Calculated properties

Na3La2PuS6 [C2/m] / r²SCAN+rVV10 / magnetic moment: 0.42 μB per atom